formula	space group	system	lab value	theory	remark	result
Hf3NbFe8	P3m1	no spin	-	PBE	-	density of states N(E) averaged over approximately E_F ± 0.4 eV 1.500 states/eV per atom
beta-Ag2Te	P21/c	+1.6% biaxial strain in the (010) plane, other dimensions held	-	r2SCAN	doubtful	density of states N(E) averaged over approximately E_F ± 0.4 eV 0.041 states/eV per atom
YAg	R-3m, no. 166	-	-	PBEsol	-	density of states N(E) averaged over approximately E_F ± 0.4 eV 0.810 states/eV per atom; Hill shear modulus 31.89 GPa; Young's modulus E in the Hill approximation 83.93 GPa; highest zone-center phonon frequency of the computed cell 139.1 1/cm; Hill-averaged Poisson ratio 0.316; polycrystalline P-wave velocity 4.081 km/s
NbMoSe2Te2	P-6m2	-	-	rev-vdW-DF2	doubtful: the average over energy may be far from the value at the Fermi level itself, and can even change the other way	density of states N(E) averaged over approximately E_F ± 0.4 eV 0.503 states/eV per atom
NiFe	R-3m	neutral Fe-on-Ni antisite, 32-atom cell	-	PBE	-	density of states N(E) averaged over approximately E_F ± 0.4 eV 1.021 states/eV per atom; spin polarisation near the Fermi level -55.51 %; net spin magnetization integrated over the cell 54.13 Bohr magnetons; largest local magnetic moment (spin contribution) 2.672 Bohr magnetons
α-Sn	Fd-3m	-	-	BLYP	-	density of states N(E) averaged over approximately E_F ± 0.4 eV 0.154 states/eV per atom
TiGeSi	F222, no. 22	-	-	WC	-	density of states N(E) averaged over approximately E_F ± 0.4 eV 0.369 states/eV per atom
In4SbN3	P-43m, no. 215	-	-	PBE	doubtful	density of states N(E) averaged over approximately E_F ± 0.4 eV 0.253 states/eV per atom
MgCo6Ge6	P6/mmm, no. 191	+1% biaxial strain in the (10-10) plane, other dimensions held	-	LDA	-	density of states N(E) averaged over approximately E_F ± 0.4 eV 0.668 states/eV per atom
rock salt LaSe	-	-	-	rSCAN	-	density of states N(E) averaged over approximately E_F ± 0.4 eV 0.565 states/eV per atom
Cd3SSe2	P-3m1, no. 164	Al-for-Cd substitution (AlCd) (next to 6 Se), 1 in 12	-	SCAN	-	density of states N(E) averaged over approximately E_F ± 0.4 eV 0.070 states/eV per atom
MgTiB4	Immm	-	-	PBE	-	density of states N(E) averaged over approximately E_F ± 0.4 eV 0.257 states/eV per atom; Hill shear modulus 183.4 GPa; Young's modulus E in the Hill approximation 419.9 GPa; highest zone-center phonon frequency of the computed cell 813.5 1/cm; intraband plasma frequency ω_p (isotropic average) 4.487 eV; ρ_0λ averaged over transport directions 12.87 10⁻¹⁶ Ω m²
simple cubic Bi	-	-	-	rSCAN	doubtful	density of states N(E) averaged over approximately E_F ± 0.4 eV 0.580 states/eV per atom
ZrMoS4	Pmma, no. 51	-	-	LDA	-	density of states N(E) averaged over approximately E_F ± 0.4 eV 0.558 states/eV per atom
AlB2-type TaB2	P6/mmm	-	-	PBEsol	doubtful	density of states N(E) averaged over approximately E_F ± 0.4 eV 0.307 states/eV per atom
Cu	-	-	shear modulus = 45 GPa (approximate), Young's modulus = 130 GPa (fcc, 298 K), C11 = 168.4 GPa (cubic, single crystal, 298 K), C12 = 122.1 GPa (fcc), C44 = 75.4 GPa (single crystal, 298 K, adiabatic)	PBEsol	-	density of states N(E) averaged over approximately E_F ± 0.4 eV 0.326 states/eV per atom; Hill shear modulus 59.13 GPa; Young's modulus E in the Hill approximation 158.5 GPa; C11 205.6 GPa; C12 145.2 GPa; C44 92.49 GPa